Computed values

| formula | space group | theory | remark | magnetic moment [μB per formula unit] |
|---|---|---|---|---|
| Li4CrMn2P3 | P4/nmm | r²SCAN | - | 0.00 |
| Na8As2S | C2/m | r2SCAN+rVV10 | - | 0.00 |
| Nb3Ni6Al2 | Im-3m | r²SCAN | - | 0.00 |
| Li8SbAsV2O12 | C2 | AM05+U | not the ground state | 4.00 |
| NbMoIr3Co3 | Pm | optB88-vdW | another spin order may be lower | 0.72 |
| Pu2Pt2In | P4/mbm | optB86b-vdW | not the ground state | 10.25 |
| BaSm2CoO5 | Immm | GGA-PBE | 4f moments left out | 0.00 |
| Ni4Fe2O11 | R3m | r2SCAN+U | - | 0.00 |